Computed values

Calculations on monoclinic LiSO3F (C2/m) (under biaxial strain of +0.75% in the (001) plane) with rVV10 yield a lowest zone-centre optic mode frequency (negative when imaginary) of 17.15 cm-1.
Calculations on tetragonal Mg2ZnAl9 (P4/mmm) with r²SCAN yield a shear modulus G of 36.9 GPa, a Young's modulus of elasticity of 95.7 GPa, a Poisson's ratio σ of 0.30, a mass per unit volume of 2.95 g/cc, a modulus of hydrostatic compression of 79.0 GPa and a universal elastic anisotropy index of 0.17.
Calculations on hexagonal ThPdIn (P-62m) with r²SCAN yield a DOS at EF with SOC of 0.48 per eV per atom.
Calculations on Sn4BiSb2 (R-3m) with r²SCAN+rVV10 yield a bulk elastic modulus of 48 GPa.
Calculations on tetragonal ordered MgSe0.25S0.25Te0.5 (I-4) with PET-OMat-S (machine-learned potential) yield a formation enthalpy of -1.09 eV/atom.
With r²SCAN, we obtain for orthorhombic IrCuGa2 (Cmme) a free-carrier plasma energy without interband screening of 2.19 eV, a lowest unscreened intraband plasma energy over electric-field directions of 1.99 eV, a lowest bulk plasmon energy of 18.00 eV, an onset of interband transitions of 0.42 eV, a solar absorptivity of the opaque material of 48 % and a luminous transmittance T_lum for a 10 nm thin film of 18 %.
With r²SCAN+rVV10, we obtain for tetragonal Pb4GeTe5 (I4) a calculated minimum direct band gap of 1.05 eV and a calculated band gap in the presence of spin-orbit coupling of 0.29 eV.
With r²SCAN with HSE06 band edges, we obtain for a Cl substitutional on O in triclinic ZnTaO3F (P-1) (on the 2i (0.21, 0.38, 0.9) site) a number of singly occupied orbitals in the +1 charge state of 0.00 and a number of singly occupied orbitals in the 0 charge state of 1.
Calculations on triclinic Cu13Ge2 (P-1) with r²SCAN yield an average partial charge on copper by Bader partitioning of 0.01 e and an average partial charge on germanium by Bader partitioning of -0.07 e.
With r²SCAN, we obtain for orthorhombic KAgO2 (Cmcm) a me* of 1.16 m_e.
With r²SCAN, we obtain for tetragonal NbIr4Al5 (P4/mmm) a free-carrier plasma energy without interband screening of 4.24 eV, a lowest unscreened intraband plasma energy over electric-field directions of 4.11 eV, a lowest bulk plasmon energy of 23.07 eV, a plasmonic quality factor −ε1/ε2 at 633 nm of 0.01, a solar absorptivity of the opaque material of 46 % and a luminous transmittance T_lum for a 10 nm thin film of 29 %.
With SevenNet-0 (machine-learned potential), we obtain for ScInC (R-3m) (remark: doubtful: it relaxed to a cell whose proportions differ from the given one's by over 8%) a cell volume per atom of 17.4 Å³/atom.
With r²SCAN, we obtain for monoclinic Sr2PdAl2 (C2/c) a single-crystal elastic constant C46 of 3.0 GPa.
Calculations on monoclinic Pd4In3Sn3 (Pm) with PET-OMat-S (machine-learned potential) yield a bulk elastic modulus of 78 GPa.
With HSE, we obtain for hexagonal K2AgAuS2 (P-6m2) (ordered P-6m2 structure with 50% unlike-atom pairs) (remark: doubtful: it includes the strain energy of another functional's geometry) a relative energy vs. the P-6m2 ordering with 0% heteroatomic pairs of -0.742 meV atom⁻¹.
Calculations on a substitutionally disordered alloy of SnS1.741Te0.259 (P-3m1) with r²SCAN+rVV10 yield a mean nearest-neighbor Sn–S bond distance of 2.59 angstrom and a mean nearest-neighbor Sn–Te bond distance of 2.87 angstrom.